Simulation summary

[r2SCAN] CeRhAl (Pnma): net moment = 0.23 μB per atom
[PBEsol+SOC] Ir1 Sr2 (Fm-3m): root mean square Fermi speed = 0.35 ×10⁶ m/s, coupling weighted logarithmic mean phonon energy = 7.8 meV, coupling weighted root mean square phonon energy = 9.6 meV, lambda times mean square phonon energy = 36 meV², phonon energy below which half of lambda lies = 7.4 meV, highest phonon energy = 20 meV
[PBE] α-hexaboron monoxide: isotropic shear modulus = 207 GPa, isotropic Young's modulus = 477 GPa, isotropic Poisson's ratio = 0.150, elastic constant C11 = 584 GPa, elastic constant C12 = 124 GPa, elastic constant C13 = 49.9 GPa [experimental value: shear modulus = 204 GPa, Young's modulus = 470 GPa (ceramic, 298 K, with <1% boron, extrapolated to zero porosity)]
[r2SCAN] LaCu5Ga7 (Imm2): volume = 15.3 Å³ per atom
[HSE06] Ge1 K1 N1 O1 (Pca21): electronic permittivity = 3.23, refractive index = 1.80, birefringence = 0.117, reflectance below the gap = 0.081, electronic polarisability = 6.17 Å³ per formula unit
[optPBE-vdW] Hf1 N4 O6 Ti5 (Cm), germanium substituting for titanium (Ge_Ti) (site 2 of 5), 1 of 15 replaced (remark: doubtful: it includes the strain energy of another functional's geometry): substitution energy = 4.86 eV
[HSE06] H3 Ir1 O3 (P212121): computed least direct gap = 3.69 eV
[PET-OMAD-S (machine-learned potential)] As4 Ga3 In4 P3 (R3m) (remark: without LO-TO splitting): top optical phonon = 350 cm⁻¹
[r2SCAN] Ge1 Si1 W1 Zr1 (Pmm2): volume = 17.1 Å³ per atom
[r²SCAN+rVV10] BiCuIn4Se8 (R3m): mean Bader charge (Bi) = 1.17 e, mean Bader charge (Cu) = 0.48 e, mean Bader charge (In) = 1.22 e, mean Bader charge (Se) = -0.82 e
[r2SCAN] C1 Co4 O1 (Fdd2), same cell size and shape as Co4CN: density of states within about 0.4 eV of the Fermi level = 0.824 states/eV per atom, spin polarisation near the Fermi level = -45.36 %, largest spin moment on one atom = 1.750 μB
[r2SCAN] Al1 Ba1 Sn1 Zn2 (I4mm): colour CIELAB (L*) = 79, colour CIELAB (a*) = -2, colour CIELAB (b*) = -1, colour CIELAB (C*) = 2
[r²SCAN+U] F1 Mn6 O11 (C2): states at the Fermi level per eV per atom of its element (Mn 3d) = 0.20, states at the Fermi level per eV per atom of its element (O 2p) = 0.049, states at the Fermi level per eV per atom of its element (F 2p) = 0.038
[PBEsol] Pb5 Sr1 Te6 (C2/m): lowest optical phonon at the zone centre (negative if imaginary) = 34.55 cm⁻¹
[r2SCAN] B1 K2 O3 Tl1 (Pmmn): electron mass (along b) = 0.37 m_e, electron mass (along c) = 1.5 m_e, electron mass (along a) = 1.6 m_e
[r²SCAN+SOC] ordered Ba0.2Sr0.8Te (I4/mmm): valence spin splitting = 0.00 meV, valence spin splitting coefficient α = 0.00 eV Å, conduction spin splitting = 0.00 meV, conduction spin splitting coefficient α = 0.00 eV Å
[r²SCAN+rVV10] Al19O24 (R-3): density = 3.79 g/cm³, energy above competing phases = 131 meV/atom, cohesive energy = 6.25 eV/atom, states at Fermi level = 0.05 per eV per atom
[r²SCAN+rVV10] caustic soda (P21/m): bulk modulus = 31 GPa
[r2SCAN] In1 Ir3 La6 (P21/m): plasma frequency = 1.58 eV, rms Fermi velocity = 2.22 ×10⁵ m/s, resistivity times mean free path = 47.9 ×10⁻¹⁶ Ω m², lowest plasma frequency = 1.34 eV, highest plasma frequency = 1.82 eV, resistivity times mean free path along best axis = 37.7 ×10⁻¹⁶ Ω m²
[HSE06] Ag1 F5 Ir1 (C2/c): computed least direct gap = 1.97 eV
[r2SCAN] C3 Hf2 Mo1 (P-3m1), interstitial sulfur (S_i): change of the cell's net moment with one S atom added = 0.00 μB
[r²SCAN+rVV10] InCl4 (C2/m): electron mass within layers = 1.7 m_e, electron density of states mass = 5.4 m_e, effective density of conduction states at 300 K = 3.2e+20 per cm³, distance to the next conduction band = 0.79 eV, hole mass = 16 m_e, hole mass within layers = 19 m_e
[PBEsol] Y2ScInO6 (R-3): computed smallest direct gap = 4.383 eV
[r²SCAN+rVV10] antimony(III) sulfide (C2/m): energy above hull = 50 meV/atom, cohesive energy = 3.23 eV/atom, density = 3.90 g/cm³, formation energy with spin-orbit coupling = -0.259 eV/atom [experimental value: Sb2S3 (Pnma): cohesive energy = 3.12 eV per atom (heats of formation), density = 4.6 g/cm³ (293 K); Sb2S3 (amorphous): formation enthalpy = -147 kJ/mol (298 K)]
[r2SCAN] Ba3 Mo2 N2 O6 (R-3m): volume = 17.1 Å³ per atom
[r2SCAN] As1 F1 O4 Th1 (C2/m): rms displacement at 298 K (O, a) = 0.111 Å, rms displacement at 298 K (O, b) = 0.124 Å, rms displacement at 298 K (O, c) = 0.100 Å, rms displacement at 298 K (F, a) = 0.092 Å, rms displacement at 298 K (F, b) = 0.219 Å, rms displacement at 298 K (F, c) = 0.090 Å
[r2SCAN] Mo1 O6 Rb1 Sb1 (Ima2), temperature: 300: lattice thermal conductivity along c at 300 K by the Boltzmann equation in r2SCAN = 1.70 W/(m K)
[PET-MAD-S 1.6 (machine-learned potential)] Cd1 Mg2 Se1 Te3 Zn1 (Amm2): energy of formation = -0.87 eV per atom
[HSE06+BSE] antiferroelectric sodium cyanide: binding energy of the lowest direct exciton = 2.911 eV, energy of the lowest bright exciton = 4.143 eV, refractive index at 589 nm with excitons = 1.647 [experimental value: NaCN (Fm-3m): refractive index = 1.452 (at 589 nm, 298 K)]
[r²SCAN+rVV10] ThPu2Se3 (C2/m): nearest neighbours (Pu–Se) = 2.92 Å, nearest neighbours (Th–Se) = 2.97 Å
[MACE-MPA-0 (machine-learned potential)] Rb1 Te1 (Pbam), uniaxially strained by +2.4% along [100], zero transverse strain: energy relative to the unstrained cell = 1.066 meV/atom, uniaxial stress, positive in tension = 0.326 GPa
[r²SCAN+rVV10] strontium bismuth tantalum oxide (Cmc21): computed least direct gap with spin-orbit coupling = 2.44 eV [experimental value: band gap = 3.94 eV (photoconductivity)]